Computed values

Formula, Method, Remark, Vibrational entropy at 300 K [k_B per atom], Zero-point energy [meV/atom]
amorphous Sb42As19Se39, r2SCAN+rVV10, a learned potential made the glass, 5.33, 22.2
amorphous Si52Al28Ge20 oxide, r2SCAN+rVV10, a learned potential made the glass, 1.83, 95.8
Fe₇₂Co₁₇P₁₁ amorphous alloy, r²SCAN, a learned potential made the glass; some cells are partly ordered, 3.45, 38.6
Co₅₀Fe₃₉B₁₁ amorphous alloy, r²SCAN, a learned potential made the glass, 3.26, 43.2
"a-Ga₂O₃-ZnO-In₂O₃ (28.1 mol% Ga₂O₃ and 15.8 mol% In₂O₃, balance ZnO)", r2SCAN+rVV10, a learned potential made the glass, 2.62, 63.5
a-ZrO₂-La₂O₃ (molar ratio 87.6:12.4), r2SCAN+rVV10, a learned potential made the glass, 2.44, 64.2
a-ZrO₂-Ta₂O₅ (molar ratio 83.7:16.3), r2SCAN+rVV10, a learned potential made the glass, 2.30, 69.5
a-Si₀.₆Mg₀.₄O₀.₇N₀.₆, r2SCAN+rVV10, a learned potential made the glass, 1.58, 96.8